crystal	symmetry	system	theory	remark	result
Ag2AuTi	I4/mmm, No. 139	-	HISS	doubtful: it relaxed to a cell whose proportions differ from the given one's by over 8%	N(E) within ~0.2 eV of E_F 0.353 states/eV per atom; degree of spin polarisation around E_F 1.36 %; largest single-site spin moment (m_max) 1.611 Bohr magnetons
Immm CsS(011) on P42/mnm GeO2(110)	-	-	r2SCAN+rVV10	-	separation work 0.39 J/m²; smallest cross-interface atomic separation 2.91 angstrom; interface dipole -2.88 eV
SnTi6Hf	Amm2, No. 38	-	DFT (r2SCAN)	-	plasma energy 1.89 eV; Fermi-surface rms average of v_F 1.89 ×10⁵ m/s; ρλ 28.0 ×10⁻¹⁶ Ω m²; minimum unscreened plasma frequency 1.68 eV; Drude plasma energy (maximum over directions) 2.12 eV; ρλ product along the best axis 22.9 ×10⁻¹⁶ Ω m²
YMg6Ca2	P6/mmm, No. 191	Ca_Mg⁰, 27-atom supercell	DFT-PBEsol	-	N(E) within ~0.4 eV of E_F 0.861 states/eV per atom
film of P-6m2 WN(0001) on P63/mmc Zr2N2S(0001)	-	-	r2SCAN+rVV10	-	smallest cross-interface atomic separation 2.03 angstrom; interface dipole 1.33 eV
EuPtSi	P213	-	hybrid DFT (HSE06)	-	calculated E_gap 0.0 eV
Tl2RaPo2	R-3m, No. 166	-	HSE06+D3	-	calculated E_g^dir 1.47 eV; calculated SOC-corrected band gap 0.56 eV; density ρ 8.86 g/cm^3; formation energy ΔE_cp relative to the most competing phases 80 meV atom⁻¹
GaIn3P4	P-4m2, No. 115	-	PET-OMAD-S (machine-learned potential)	-	softest optical mode frequency at q = 0 (negative if unstable) 59.72 cm-1